First-principles data

With r2SCAN, we obtain for UCu2Si2(101) (space group I4/mmm, tetragonal) (terminated by half a layer of U, with Cu beneath) an outward shift δz of outer U atoms with respect to mid-slab of -0.21 angstrom.